Simulation summary

Within r2SCAN meta-GGA, SrBi$_{2}$ZrO$_{6}$ (#146) is found to have a per-atom electron population of the occupied O(2p) states of 5.0 and a barycentre of the filled part of the O 2p band referenced to the valence band edge E$_{v}$ of -2.24 eV.
Within r²SCAN+rVV10 shifted to the HSE06 gap, K$_{2}$UNp$_{2}$Se$_{6}$ (#12) is found to have a refractive index at 589 nm in a direction 28° from the a axis of 3.16, a n(589 nm, E ⊥ ab) of 2.18 and a n(589 nm) at 28° from the b axis of 2.64.
Experiment gives FeB (Pnma) a saturation moment per atom of 0.56 μB (extrapolated to 0 K). FeB (#62) (spin spiral, turn angle 90°) was studied in DFT-LDA, where its magnetic moment per atom equals 0.00 μB per atom.
Within PET-OMat-S (machine-learned potential), Cu$_{4}$Rh$_{2}$NiAl$_{7}$ (#12) is found to have a frequency of the lowest Γ-point optical mode (negative values denote imaginary frequencies) of 78.15 cm⁻¹.
Within r2SCAN meta-GGA, Y$_{3}$CuSe$_{2}$ (#12) is found to have an elastic stiffness constant C$_{46}$ of 18.3 GPa.
Within r2SCAN meta-GGA, La$_{3}$Au$_{4}$Al$_{2}$ (#12) is found to have a CIELAB lightness of 79, an a* of 0.00, a color parameter b* of 6 and a C* value in CIELAB color space of 6.
Sc$_{2}$SiO$_{5}$ (#141) was studied in r2SCAN meta-GGA, where its conduction-band Fröhlich electron–phonon coupling constant equals 2.48, its polaronic binding energy of a conduction electron equals 214 meV, its polaron-renormalized electron effective mass equals 1.3 mₑ, its valence-band Fröhlich constant equals 3.86, its h⁺ polaron binding energy equals 340 meV and its effective mass of the hole polaron equals 4.8 mₑ.
Within r2SCAN meta-GGA, AlGeO$_{3}$ (#162) is found to have a modulus of elasticity in shear of 77.2 GPa, a Young's modulus of 197 GPa, a transverse contraction ratio of 0.28, a calculated density of 4.21 g cm⁻³, a bulk modulus B of 142 GPa and a Ranganathan–Ostoja-Starzewski anisotropy index of 1.5.